Calculated properties

Cr2NbCN2 (P3m1) by PBE => volume of the unit cell 55.23 Å³, number of formula units Z 1, volume per atom 9.205 Å³
Sn6Ge2TeSe7 (I4/mmm) by PBEsol => cell volume 817.4 Å³, number of formula units Z 2, volume per atom 25.54 Å³
SnBiNa3O5 (C2/m) by r2SCAN => cell volume 542.0 Å³, number of atoms in the cell 40, volume per atom 13.55 Å³
TaInF6 (R-3) by r2SCAN => volume of the conventional unit cell (hexagonal axes) 390.2 Å³, number of formula units Z 3, volume per atom 16.26 Å³
Mo3SnSe2Te6 (P3m1) by BEEF-vdW => cell volume V 325.5 Å³, number of formula units Z 1
Mg3SnSeTe3 (R3m) by PBEsol => cell volume V (hexagonal axes) 621.4 Å³, number of atoms in the cell 24
TaYO4 (I-4m2) by MACE-MPA-0 (machine-learned potential) => unit cell volume 182.0 Å³, number of formula units Z 2, volume per atom 15.17 Å³
Pb4S2TeSe (Fmm2) by PBEsol => cell volume (32 atoms) 920.8 Å³, volume per atom 28.78 Å³
ThFe2Ge2 (I4/mmm) by r2SCAN => unit cell volume 178.0 Å³, number of atoms in the cell 10, volume per atom 17.80 Å³
TiZrGe2Si2 (F222) by PBEsol => unit cell volume 384.2 Å³, number of atoms in the cell 24, volume per atom 16.01 Å³
CaI2 (R-3m) by r2SCAN+rVV10 => cell volume V (hexagonal axes, Z = 6) 725.4 Å³
epsilon-FeSi-type NiSi by PBEsol => unit cell volume (Z = 4) 89.24 Å³
InSiTe3 (P-31m) by MACE-MPA-0+D3(BJ) (machine-learned potential) => unit cell volume 307.6 Å³, number of atoms in the cell 10, volume per atom 30.76 Å³
Al3GaPSbAs2 (Amm2) by PBE => cell volume V 390.1 Å³, number of atoms in the cell 16
AuGa2 (Fm-3m) by MS2 => unit-cell volume 223.6 Å³, number of formula units Z 4, volume per atom 18.63 Å³
LaNi2Zn (P63/mmc) by MACE-MPA-0 (machine-learned potential) => volume of the unit cell 397.8 Å³, number of atoms in the cell 24, volume per atom 16.57 Å³
WY2O6 (C2/m) by PET-MAD-S 1.6 (machine-learned potential) => unit cell volume 469.5 Å³, number of atoms in the cell 36
RuCu2O5 (I4mm) by rev-vdW-DF2 => volume of the unit cell (16 atoms) 266.8 Å³
AlZr6Ge (P-4) by r2SCAN => unit-cell volume 689.6 Å³, number of formula units Z 4, volume per atom 21.55 Å³
HgMn2Mg3S6 (P3m1) by r2SCAN+rVV10 (remark: not the ground state) => unit cell volume 273.9 Å³, number of formula units Z 1
RbK2Cd3Sb3 (P-62m) by HSEsol => cell volume V (9 atoms) 317.7 Å³
Co3V (Pm-3m) by PBEsol => cell volume V (4 atoms) 41.64 Å³, volume per atom 10.41 Å³
La3NAs2 (Immm) by r2SCAN+SOC => conventional cell volume (12 atoms) 310.5 Å³, volume per atom 25.88 Å³
Ga2CoMn5 (Amm2) by r2SCAN => cell volume 220.6 Å³, number of formula units Z 2